First-principles data

formula & symmetry & theory & remark & result \\
\hline
Sr3Ni4Zn2 & C2/m & r2SCAN & - & elastic constant (C44) 34.2 GPa; elastic constant (C55) 15.5 GPa; elastic constant (C66) 20.0 GPa; elastic constant (C15) -10.8 GPa; elastic constant (C25) 2.7 GPa; elastic constant (C35) -4.3 GPa \\
AgCu2O4 & No. 2 & r2SCAN & - & elastic constant (C24) 19.6 GPa; elastic constant (C25) 8.0 GPa; elastic constant (C26) -66.2 GPa; elastic constant (C34) 44.6 GPa; elastic constant (C35) 16.4 GPa; elastic constant (C36) -12.3 GPa \\
Ca3La3(BO3)5 & No. 186 & r2SCAN & - & elastic constant (C11) 221 GPa; elastic constant (C12) 88.6 GPa; elastic constant (C13) 70.9 GPa; elastic constant (C33) 192 GPa; elastic constant (C44) 52.8 GPa \\
VRuP2 & No. 26 & r2SCAN & - & elastic constant (C44) 153 GPa; elastic constant (C55) 143 GPa; elastic constant (C66) 104 GPa \\
CaVF5 & P21/c & r2SCAN+U & - & elastic constant (C46) 13.1 GPa \\
Cr6C3N & No. 12 & r2SCAN & - & elastic constant (C11) 393 GPa; elastic constant (C12) 108 GPa; elastic constant (C13) 89.2 GPa; elastic constant (C22) 380 GPa; elastic constant (C23) 88.8 GPa; elastic constant (C33) 334 GPa \\
ZnAlON & No. 29 & r2SCAN & - & elastic constant (C11) 307 GPa; elastic constant (C12) 128 GPa; elastic constant (C13) 103 GPa; elastic constant (C22) 304 GPa; elastic constant (C23) 104 GPa; elastic constant (C33) 315 GPa \\
NbFeAl & No. 74 & r2SCAN & - & elastic constant (C11) 355 GPa; elastic constant (C12) 78.1 GPa; elastic constant (C13) 80.4 GPa; elastic constant (C22) 310 GPa; elastic constant (C23) 98.9 GPa; elastic constant (C33) 284 GPa \\
Y5Ga2 & No. 15 & r2SCAN & - & elastic constant (C46) 6.0 GPa \\
NiPt3Zn2 & No. 123 & r2SCAN & elastically unstable & elastic constant (C11) 140 GPa; elastic constant (C12) 273 GPa; elastic constant (C13) 185 GPa; elastic constant (C33) 283 GPa; elastic constant (C44) 98.6 GPa; elastic constant (C66) 123 GPa \\
SrMg2Cu2 & C2/m & r2SCAN & - & elastic constant (C44) 29.4 GPa; elastic constant (C55) 17.6 GPa; elastic constant (C66) 20.9 GPa; elastic constant (C15) -5.2 GPa; elastic constant (C25) -0.3 GPa; elastic constant (C35) -3.0 GPa \\
Mn4Pd5Pt & C2/m & r2SCAN & - & elastic constant (C11) 264 GPa; elastic constant (C12) 114 GPa; elastic constant (C13) 89.2 GPa; elastic constant (C22) 214 GPa; elastic constant (C23) 126 GPa; elastic constant (C33) 266 GPa \\